When ordered Ge0.25Si0.75 [C2] is calculated with Tersoff (force field), the unit cell volume (16 atoms) is 351.4 Å³ and the volume per atom is 21.96 Å³.
We ran r2SCAN meta-GGA on Cu5FO4 [P2_1] and found that its unit cell volume is 221.4 Å³, its number of atoms in the cell is 20 and its volume per atom is 11.07 Å³.